| formula | space group | functional | electronic heat capacity coefficient γ [mJ/(mol K²)] |
|---|---|---|---|
| cubic Zn$_{2}$AgRu | Fm$\bar{3}$m | PBEsol+DMFT | 3.064 |